DFT results

V2Al5Fe [Cmmm, #65], at 10 GPa
functional: PBEsol
longest center-to-vertex distance in the Al coordination polyhedron: 2.698 Å
ΔV/V_0: -6.624 %

ScInAl2N4 [Cmmm, #65], at 1.5 GPa
functional: HSE06
longest center-to-vertex distance in the Al coordination polyhedron: 2.174 Å
ΔV/V_0: -0.642 %